Simulation summary

α-quartz silica, diffusion of interstitial Zn, doubly positive / HSE06 (remark: this method missed its lab check) / migration barrier (along [0 0 1]): 0.11 eV
Sr2Pd4AuGe3 (space group P-4m2) / r2SCAN / states at the Fermi level: 0.45 per eV per atom
EuIrGe2 (space group Cmcm) / r2SCAN / nearest neighbours (Ir–Ge): 2.40 Å / nearest neighbours (Eu–Ge): 3.25 Å
amorphous Ge–As–Se (38 at.% Ge, 7 at.% As and 55 at.% Se) / r²SCAN+rVV10 (remark: a learned potential made the glass; this method failed its lab check; its conductivities tend to be low) / Allen-Feldman thermal conductivity (100 K): 0.159 W/(m K) / Allen-Feldman thermal conductivity (150 K): 0.171 W/(m K) / Allen-Feldman thermal conductivity (200 K): 0.176 W/(m K) / Allen-Feldman thermal conductivity (250 K): 0.179 W/(m K) / Allen-Feldman thermal conductivity (400 K): 0.182 W/(m K) / Allen-Feldman thermal conductivity (500 K): 0.183 W/(m K)